DFT results

| crystal | symmetry | system | theory | result |
|---|---|---|---|---|
| alpha-TiPd | - | uniaxial [100] strain of -2.4% | r²SCAN | longest Ti bond length in the first coordination shell 2.996 angstrom; mean transverse strain ε_trans 0.912 % |
| HfTiV2N4 | Pmm2 | - | r²SCAN | longest Ti bond length in the first coordination shell 2.210 angstrom |